NbO₈Ta₂Ti (space group Immm) was studied in r²SCAN, where its volume of the conventional unit cell (24 atoms) equals 276.4 Å³ and its volume per atom equals 11.51 Å³.
Sn2Si3C4Ge (space group Cm) was studied in SevenNet-l3i5 (machine-learned potential), where its volume of the conventional unit cell (20 atoms) equals 292.9 Å³.
Within PBEsol, Hg₃LiPd₂Y₆ (space group I4mm) is found to have a volume of the conventional unit cell of 555.7 Å³ and a number of formula units Z of 2.
CsCu₅P₂Pd (space group P4/mmm) was studied in r²SCAN, where its unit-cell volume equals 164.1 Å³, its number of formula units Z equals 1 and its volume per atom equals 18.23 Å³.
La₂ScY (space group P4/mmm) was studied in PET-OMAD-S (machine-learned potential) (remark: doubtful: it relaxed to a cell whose proportions differ from the given one's by over 8%), where its conventional cell volume (4 atoms) equals 122.4 Å³.
MoSTe (space group P3̄m1) was studied in SevenNet-l3i5+D3(BJ) (machine-learned potential), where its cell volume (Z = 2) equals 125.2 Å³.
Within HSE06, Al2SnO4 (space group R3) is found to have a unit-cell volume (hexagonal axes) of 314.8 Å³ and a number of formula units Z of 3.
Within PBEsol, CaTe (space group P6₃/mmc) is found to have a unit-cell volume (4 atoms) of 153.9 Å³.
Cr₁₅KS₂₄ (space group P2/m) was studied in r²SCAN, where its cell volume V equals 819.6 Å³ and its number of atoms in the cell equals 40.
Cu3Au-type Cu₃Pd was studied in r²SCAN+rVV10, where its unit cell volume (Z = 1) equals 48.88 Å³.
Within r²SCAN, Ba₂H₆Mg (space group Fm3̄m) is found to have a cell volume V (Z = 4) of 529.3 Å³ and a volume per atom of 14.70 Å³.
Within PET-OMat-S (machine-learned potential), lapieite (CuNiS₃Sb) is found to have a cell volume of 454.3 Å³ and a number of atoms in the cell of 24.
Within CHGNet 0.3.0 (machine-learned potential), AlMn₄Ti (space group F4̄3m) is found to have a cell volume V (Z = 4) of 298.0 Å³.
Within PET-OMAD-S (machine-learned potential), ZrTa2TiSi4 (space group Pmm2) (remark: doubtful: it relaxed to a cell whose proportions differ from the given one's by over 8%) is found to have a unit cell volume of 127.3 Å³, a number of formula units Z of 1 and a volume per atom of 15.92 Å³.
Within PBEsol, CN₄Ti₅ (space group R3̄m) is found to have a unit-cell volume (hexagonal axes, Z = 3) of 284.2 Å³.
WNi3Pt3Cu5 (space group Cm) was studied in EAM (force field) (remark: doubtful: it relaxed to a cell whose proportions differ from the given one's by over 8%), where its volume of the conventional unit cell (Z = 2) equals 295.5 Å³.